DFT results

cubic Y-Rh-Cd compound Y$_{16}$Rh$_{15}$Cd (211) surface [Fm-3m] | DFT (r2SCAN) | surface energy per unit area: 1.41 J m-2
BaO(100) grown on Na$_{3}$AgO$_{2}$(001) | r²SCAN+rVV10 | W$_{sep}$: 0.805 J m-2 | minimum atom–atom distance between film and substrate: 2.22 angstrom | interfacial dipole: 0.818 eV